{"compound": "Sr3Si2As4", "space_group": "C2/c, #15", "system": "arsenic vacancy, at (0.24, 0.43, 0.25), Wyckoff 8f", "method": "HSE06", "remark": "further charges may be stable", "(3+/+) transition level above the valence band [eV]": 0.01, "(3+/+) transition level below the conduction band [eV]": 1.49, "(+/0) donor level above the valence band [eV]": 1.47, "donor ionization energy (+/0) [eV]": 0.03}
{"compound": "low-pressure Mg3BN3", "system": "magnesium-site lithium, 4f site at (1/3, 2/3, 0.12)", "method": "HSE06", "remark": "further charges may be stable", "acceptor ionization energy (0/-) [eV]": 0.76, "(0/-) acceptor level below the conduction band [eV]": 1.78}
{"compound": "Ca2PtSnO6", "space_group": "P2_1/c, #14", "system": "tin antisite on the platinum site", "method": "r2SCAN with HSE06 band edges", "remark": "Its formation energy is below zero at every Fermi level, so either the crystal takes up this defect in bulk, or a competing phase that would limit it isn't listed", "(+/0) donor level above the valence band [eV]": 0.11, "donor ionization energy (+/0) [eV]": 2.65}
{"compound": "Ag4SiO4", "space_group": "P4_2/n, #86", "system": "silicon self-interstitial", "method": "DD-RSH-CAM", "(4+/3+) transition level above the valence band [eV]": 0.89, "(4+/3+) transition level below the conduction band [eV]": 1.62, "(3+/2+) triple donor level above the valence band [eV]": 1.32, "(3+/2+) triple donor level below the conduction band [eV]": 1.20}
{"compound": "BiSb3O9", "space_group": "P2_1/m, #11", "system": "antimony-site nickel, Wyckoff position 4f (0.47, 0.01, 0.7)", "method": "HSE06", "(3+/2+) triple donor level above the valence band [eV]": 0.55, "(3+/2+) triple donor level below the conduction band [eV]": 3.13, "(2-/3-) triple acceptor level above the valence band [eV]": 2.15, "(2-/3-) triple acceptor level below the conduction band [eV]": 1.53}
{"compound": "bixbyite In2O3", "space_group": "Ia-3, #206", "system": "oxygen-site fluorine next to indium-site molybdenum", "method": "r2SCAN", "(4+/3+) transition level above the valence band [eV]": 0.71, "(3+/2+) triple donor level above the valence band [eV]": 1.36}
{"compound": "CaMgSi", "space_group": "Pnma, #62", "system": "calcium-site terbium", "method": "r2SCAN with HSE06 band edges", "remark": "4f levels left out", "(+/0) donor level above the valence band [eV]": 0.28, "donor ionization energy (+/0) [eV]": 0.01}
{"compound": "ZnSe2O5", "space_group": "Pbcn, #60", "system": "oxygen-site chlorine, Wyck. 4c, x/a = 0, y/b = 0.43, z/c = 0.25", "method": "HSE06", "remark": "further charges may be stable", "(+/-) transition level above the valence band [eV]": 2.55, "(+/-) transition level below the conduction band [eV]": 1.85}
{"compound": "a-Ta28.57O71.43 (at.%)", "system": "tantalum-site indium, avg. over sites", "method": "HSE06", "remark": "this method failed its lab check; a learned potential made the glass", "acceptor ionization energy (0/-) [eV]": 2.31, "(0/-) acceptor level below the conduction band [eV]": 2.57, "(-/2-) double acceptor level above the valence band [eV]": 1.47, "(-/2-) double acceptor level below the conduction band [eV]": 3.41, "(2-/3-) triple acceptor level above the valence band [eV]": 4.76, "(2-/3-) triple acceptor level below the conduction band [eV]": 0.13}
{"compound": "YSc3O6", "space_group": "P2_1/m, #11", "system": "hydrogen interstitial", "method": "r2SCAN with HSE06 band edges", "(+/-) transition level above the valence band [eV]": 3.48, "(+/-) transition level below the conduction band [eV]": 0.79}
{"compound": "BaCu6Ge2S8", "space_group": "Pbcm, #57", "system": "sulfur-site nitrogen, Wyckoff position 4d (0.42, 0.77, 0.25)", "method": "DD-RSH-CAM", "remark": "further charges may be stable", "acceptor ionization energy (0/-) [eV]": 0.69, "(0/-) acceptor level below the conduction band [eV]": 1.90}
{"compound": "MgZn2S3", "space_group": "Imm2", "system": "Fe on Mg's site", "method": "r2SCAN with HSE06 band edges", "(+/0) donor level above the valence band [eV]": 1.29, "donor ionization energy (+/0) [eV]": 2.40, "acceptor ionization energy (0/-) [eV]": 3.23, "(0/-) acceptor level below the conduction band [eV]": 0.46}
{"compound": "sapphire (Al2O3)", "system": "oxygen-site nitrogen", "method": "HSE06", "acceptor ionization energy (0/-) [eV]": 2.94, "(0/-) acceptor level below the conduction band [eV]": 5.17}
{"compound": "alpha-quartz GeO2", "system": "germanium-site boron", "method": "HSE06", "acceptor ionization energy (0/-) [eV]": 2.01, "(0/-) acceptor level below the conduction band [eV]": 3.46}
{"compound": "Cs3AsS4", "space_group": "Pnma, #62", "system": "sulfur self-interstitial", "method": "r2SCAN+rVV10 with HSE06 band edges", "(-/2-) double acceptor level above the valence band [eV]": 3.14, "(-/2-) double acceptor level below the conduction band [eV]": 0.33}
{"compound": "Pr5Si2O8(SeO3)3F", "space_group": "P-1", "system": "N on O's site, site 2i at 0.36 0.67 0.09", "method": "DD-RSH-CAM", "remark": "further charges may be stable; 4f levels left out", "(+/-) transition level above the valence band [eV]": 3.22, "(+/-) transition level below the conduction band [eV]": 3.95}
{"compound": "BiSe2", "space_group": "C2/m, #12", "system": "selenium-site arsenic, crystallographic site 4i, (x, y, z) = (0.42, 0, 0.04)", "method": "r2SCAN+rVV10 with HSE06 band edges", "remark": "further charges may be stable", "(+/-) transition level above the valence band [eV]": 0.49, "(+/-) transition level below the conduction band [eV]": 0.30}
{"compound": "Mg2GaPN4", "space_group": "Pmn21", "system": "Mg on Ga's site", "method": "HSE06", "remark": "further charges may be stable", "acceptor ionization energy (0/-) [eV]": 0.56, "(0/-) acceptor level below the conduction band [eV]": 3.49}
{"compound": "M-type TbTaO4", "system": "oxygen vacancy, at (0.24, 0.47, 0.21), Wyckoff 8f", "method": "r2SCAN with HSE06 band edges", "remark": "4f levels left out", "(-/2-) double acceptor level above the valence band [eV]": 5.60, "(-/2-) double acceptor level below the conduction band [eV]": 0.11}
{"compound": "high-BaSi2O5", "system": "barium vacancy, at (0.16, 0.45, 0.44), Wyckoff 8f", "method": "HSE06", "remark": "further charges may be stable", "(-/2-) double acceptor level above the valence band [eV]": 1.38, "(-/2-) double acceptor level below the conduction band [eV]": 5.19}
{"compound": "Ag2GeTeS2", "space_group": "Imm2, #44", "system": "sulfur antisite on the germanium site", "method": "r2SCAN+rVV10 with HSE06 band edges", "(+/0) donor level above the valence band [eV]": 0.04, "donor ionization energy (+/0) [eV]": 0.94, "acceptor ionization energy (0/-) [eV]": 0.83, "(0/-) acceptor level below the conduction band [eV]": 0.16}
{"compound": "MoO3", "space_group": "P63/m", "system": "Sb on Mo's site", "method": "r2SCAN with HSE06 band edges", "(2+/+) double donor level above the valence band [eV]": 1.22, "(2+/+) double donor level below the conduction band [eV]": 3.10, "(+/0) donor level above the valence band [eV]": 1.51, "donor ionization energy (+/0) [eV]": 2.81, "acceptor ionization energy (0/-) [eV]": 2.68, "(0/-) acceptor level below the conduction band [eV]": 1.64}
{"compound": "AgCuAl2Se4", "space_group": "I-42m, #121", "system": "aluminum antisite on the copper site", "method": "DD-RSH-CAM", "remark": "further charges may be stable", "(2+/0) transition level above the valence band [eV]": 2.01, "(2+/0) transition level below the conduction band [eV]": 0.34}
{"compound": "BeSnP2", "space_group": "I-42d, #122", "system": "phosphorus-site carbon", "method": "r2SCAN with HSE06 band edges", "acceptor ionization energy (0/-) [eV]": 0.04, "(0/-) acceptor level below the conduction band [eV]": 1.60}